Simulation summary

According to PBEsol, Co4NbMo (F-43m) has a cell volume of 285.0 Å³ and a number of atoms in the cell of 24.